With r2SCAN meta-GGA, we obtain for Heusler Rh2CuSn [#225] an interband contribution to ε2 at 0.5 eV of 16, an interband contribution to ε2 at 0.75 eV of 20, an interband contribution to ε2 at 1 eV of 23, an interband contribution to ε2 at 1.25 eV of 25, an interband contribution to ε2 at 1.5 eV of 24 and an interband contribution to ε2 at 2 eV of 19.
Calculations on A15 Nb3Si [Pm-3n] with r2SCAN meta-GGA yield an interband contribution to ε2 at 0.5 eV of 83, an interband contribution to ε2 at 0.75 eV of 56, an interband contribution to ε2 at 1 eV of 43, an interband contribution to ε2 at 1.25 eV of 51, an interband contribution to ε2 at 1.5 eV of 36 and an interband contribution to ε2 at 2 eV of 25.